Computed values

[r2SCAN+rVV10] HgCdSe2 (Pna21): unit cell volume = 459.4 Å³, number of atoms in the cell = 16
[GGA-PBEsol] PrAsO4 (I41/a): unit cell volume = 300.7 Å³, number of atoms in the cell = 24, volume per atom = 12.53 Å³
[r²SCAN] Ni12AlP3 (No. 123): cell volume V (Z = 1) = 167.5 Å³
[r²SCAN] Ba2CuZn (No. 38): cell volume (Z = 2) = 278.6 Å³, volume per atom = 34.82 Å³